- Ba2NiBiN [P4/mmm, No. 123]: r²SCAN+rVV10 volume of the unit cell 131.0 Å³, number of formula units Z 1
- Li3Mn2Cl7 [Cmc2_1, No. 36]: r²SCAN+U volume of the unit cell (48 atoms) 975.8 Å³
- Nb4InC2S [P-6m2, No. 187]: GGA-PBEsol volume of the unit cell 115.4 Å³, number of formula units Z 1
- Ti2FeCo3GaGe [P3m1, No. 156]: r²SCAN volume of the unit cell (Z = 1) 106.4 Å³
- Si2CGe [P3m1, No. 156]: r²SCAN volume of the unit cell 60.85 Å³, number of atoms in the cell 4
- HgIBr3 [C2/m, No. 12]: r²SCAN+rVV10 volume of the unit cell 759.0 Å³, number of formula units Z 4, volume per atom 37.95 Å³
- Y2Ru2In [P4/mbm, No. 127]: r²SCAN volume of the unit cell 212.3 Å³, number of formula units Z 2
- sphalerite (ZnS): GGA-PBE volume of the unit cell (8 atoms) 161.8 Å³, volume per atom 20.22 Å³
- SnGeSi2O8 [P2/m]: GGA-PBEsol volume of the unit cell 111.3 Å³, number of formula units Z 1
- SrTiBr6 [R-3m, No. 166]: PET-MAD-S 1.6 (machine-learned potential) volume of the unit cell (hexagonal axes, Z = 3) 948.7 Å³
- MoPNSe3 [P-1, No. 2]: r²SCAN+rVV10 volume of the unit cell (Z = 8) 958.6 Å³
- HfNb2Cu [P4/nmm, No. 129]: r²SCAN volume of the unit cell 277.8 Å³, number of atoms in the cell 16
- H3IO2 [P1, No. 1]: PBE+D3 volume of the unit cell 255.8 Å³, number of formula units Z 3
- BaMg3Te4 [Pm-3m]: DFT-LDA volume of the unit cell (8 atoms) 242.2 Å³
- CsSrBr3 [P1, No. 1]: GGA-PBE volume of the unit cell 218.9 Å³, number of formula units Z 1, volume per atom 43.77 Å³
- TiCoNiAl3 [I4/mmm, No. 139]: GGA-PBEsol volume of the unit cell (24 atoms) 310.0 Å³
- graphite (C) [P63/mmc]: DFT-LDA volume of the unit cell 34.01 Å³, number of atoms in the cell 4
- Cs2CO3 [P2_1/c, No. 14]: r²SCAN volume of the unit cell 509.5 Å³, number of formula units Z 4
- MgAlInHfO6 [R3, No. 146]: HSE volume of the unit cell (hexagonal axes) 328.5 Å³, number of atoms in the cell 30, volume per atom 10.95 Å³
- CuNCO [Cmcm, No. 63]: DFT-LDA volume of the unit cell 188.3 Å³, number of atoms in the cell 16, volume per atom 11.77 Å³
- MgAl5 [P1, No. 1]: r²SCAN volume of the unit cell (Z = 1) 101.5 Å³, volume per atom 16.91 Å³
- GeGa2Te4 [I-4m2, No. 119]: r²SCAN volume of the unit cell 384.2 Å³, number of atoms in the cell 14
- LaY2B6 [R-3m, No. 166]: r²SCAN volume of the unit cell (hexagonal axes) 348.8 Å³, number of formula units Z 3
- Al3Ta3N8 [R-3m, No. 166]: GGA-PBE volume of the unit cell (hexagonal axes, 42 atoms) 464.0 Å³
- ZrTi7N8 [P2/m]: PET-OMAD-S (machine-learned potential) volume of the unit cell 153.7 Å³, number of formula units Z 1
- Ni6AlSi [P4/mmm, No. 123]: r²SCAN volume of the unit cell (8 atoms) 85.44 Å³
- Ti2Ni2GePt [Pmn2_1, No. 31]: SevenNet-l3i5 (machine-learned potential) (remark: doubtful: it relaxed to a cell whose proportions differ from the given one's by over 8%) volume of the unit cell 171.7 Å³, number of atoms in the cell 12, volume per atom 14.31 Å³
- Th2Ta5N9 [P4/mmm, No. 123]: r²SCAN volume of the unit cell (Z = 1) 208.8 Å³
- HfWSe5 [I4mm, No. 107]: GGA-PBEsol volume of the unit cell 550.9 Å³, number of formula units Z 2, volume per atom 39.35 Å³
- Fr3MnBr5 [I4/mcm]: r²SCAN+U+rVV10 volume of the unit cell 1449 Å³, number of formula units Z 4, volume per atom 40.25 Å³
- ZrTiC2 [P4/mmm, No. 123]: GGA-PBE volume of the unit cell 46.77 Å³, number of formula units Z 1
- Cs2SiP2 [Ibam]: r²SCAN+rVV10 volume of the unit cell (20 atoms) 646.2 Å³